[G0W0@r2SCAN] wurtzite AlAs in P63mc: complexity factor of the holes by G0W0 = 0.8, hole mass by G0W0, in the lightest direction = 0.51 mₑ, hole mass by G0W0, in the heaviest direction = 1.05 mₑ, assured complexity factor of the holes by G0W0 = 0.8, assured density-of-states mass of the holes by G0W0 = 0.55 mₑ